Calculations on lanthanum ruthenium silicide (La3Ru2Si3) (C2/m) with PBEsol+DMFT yield an electronic heat capacity coefficient γ of 8.920 mJ/(mol K²).